Calculated properties

Crystal & Space group & System & Functional & Remark & Calculated band gap [eV] & experiment \\
\hline
HgBe$_{3}$Se$_{4}$ & I$\bar{4}$2m & - & DD-r²SCANH with spin-orbit coupling & - & 3.0 & - \\
ZnSc2S4 & Fd-3m & - & HSE06 & - & 1.6 & optical gap = 2.1 eV (spinel, optical absorption) \\
AgMgSnSe$_{4}$ & Imma & - & r²SCAN+rVV10 & - & 0.0 & - \\
Na$_{2}$LiRhCl$_{6}$ & R3 & +1.6% uniaxial strain along [0001] & HSE06 & - & 3.7 & - \\
Cu$_{4}$CdHgSn$_{2}$Te$_{8}$ & Amm2 & at 4 GPa & r2SCAN & doubtful: the gap is so narrow that the bands may be crossed or inverted & 0.0 & - \\
ordered GeS$_{0.25}$Se$_{0.25}$Te$_{0.5}$ & R3m, no. 160 & under an applied pressure of 3 GPa & HSE06 & - & 0.5 & - \\
CaPd$_{4}$Ga$_{8}$ & I4/mmm & - & r2SCAN & - & 0.0 & - \\
NbNi3Si2 & C2/m & - & HISS & - & 0.0 & - \\
SrZrGe$_{2}$O$_{7}$ & C2 & - & vdW-DF3-opt2 & - & 3.8 & - \\
Rb$_{2}$KIrBr$_{6}$ & Fm$\bar{3}$m & - & HSE06 & - & 3.1 & - \\
Y$_{2}$TaNbSi$_{2}$ & P$\bar{4}$m2 & - & r2SCAN & - & 0.0 & - \\
Hf$_{2}$N$_{2}$Se & P$\bar{3}$m1 & - & B3PW91 & - & 1.8 & - \\